Calculated properties

Task: estimate the PBEsol+DMFT result for cubic CoPtPdCu in F-43m.
Answer: largest lasting moment of a d shell in the paramagnet 1.936 μB and largest instantaneous moment of a d shell 2.046 μB

Q: What does PBEsol+DMFT give for Sc3Ni6ZnIn2 in Immm?
A: The largest lasting moment of a d shell in the paramagnet is 0.093 μB, the largest instantaneous moment of a d shell is 0.989 μB and the mass enhancement of the quasiparticles is 1.275.

Q: What does PBEsol+DMFT give for hexagonal Mo2Co3Pt in P-6m2?
A: The largest lasting moment of a d shell in the paramagnet is 0.647 μB, the largest instantaneous moment of a d shell is 1.767 μB and the mass enhancement of the quasiparticles is 1.806.

Q: What does PBEsol+DMFT give for tetragonal YFeGa in P4/nmm ((110) plane strained biaxially by -2%)?
A: The largest lasting moment of a d shell in the paramagnet is 0.456 μB, the largest instantaneous moment of a d shell is 1.804 μB and the mass enhancement of the quasiparticles is 1.366.

Q: What does PBEsol+DMFT give for La3Ag2NiSn3 in P-62m?
A: The largest lasting moment of a d shell in the paramagnet is 0.070 μB, the largest instantaneous moment of a d shell is 1.001 μB and the mass enhancement of the quasiparticles is 1.059.

Q: What does PBEsol+DMFT give for a Fe-on-Co substitution (next to 8 Co and 4 Nb) in tetragonal TaNbCo5Ni in P4/mmm (site fraction 1/20)?
A: The largest lasting moment of a d shell in the paramagnet is 1.129 μB and the largest instantaneous moment of a d shell is 2.009 μB.

Task: estimate the PBEsol+DMFT result for PbRu2S6 in P-31m (at 4 GPa).
Answer: largest lasting moment of a d shell in the paramagnet 0.000 μB and largest instantaneous moment of a d shell 1.362 μB

Q: What does PBEsol+DMFT give for orthorhombic Sc2MnCo3 in Cmmm?
A: The largest lasting moment of a d shell in the paramagnet is 3.360 μB and the largest instantaneous moment of a d shell is 3.555 μB.

Task: estimate the PBEsol+DMFT result for cubic Ni2SnO4 in Fd-3m (remark: not the ground state).
Answer: largest lasting moment of a d shell in the paramagnet 1.873 μB and largest instantaneous moment of a d shell 1.907 μB

Task: estimate the PBEsol+DMFT result for the (11-20) surface of CoCu2 in P-6m2 (3.7 Å film).
Answer: largest lasting moment of a d shell in the paramagnet 1.750 μB and largest instantaneous moment of a d shell 1.905 μB

Task: estimate the PBEsol+DMFT result for tetragonal MnSn2 (manganese distannide) in I4/mcm.
Answer: largest lasting moment of a d shell in the paramagnet 2.180 μB and largest instantaneous moment of a d shell 2.757 μB

Task: estimate the PBEsol+DMFT result for tetragonal ScTiCu4Ga2 in P4/mmm.
Answer: largest lasting moment of a d shell in the paramagnet 0.663 μB, largest instantaneous moment of a d shell 1.751 μB and mass enhancement of the quasiparticles 1.404

Task: estimate the PBEsol+DMFT result for L12 FePd3 (uniaxial strain ∥ [110]: -2.4%, transverse dimensions constant).
Answer: largest lasting moment of a d shell in the paramagnet 2.947 μB and largest instantaneous moment of a d shell 3.062 μB

Q: What does PBEsol+DMFT give for rhombohedral ScCr2AlO6 in R3?
A: The largest lasting moment of a d shell in the paramagnet is 2.919 μB and the largest instantaneous moment of a d shell is 3.063 μB.

Task: estimate the PBEsol+DMFT result for TaTiSi2C4 in P3m1.
Answer: largest lasting moment of a d shell in the paramagnet 0.005 μB, largest instantaneous moment of a d shell 1.458 μB and mass enhancement of the quasiparticles 1.017

Q: What does PBEsol+DMFT give for Fe substituting for Ge in α-GeTe in R3m (6.25% Fe)?
A: The largest lasting moment of a d shell in the paramagnet is 3.867 μB and the largest instantaneous moment of a d shell is 3.898 μB.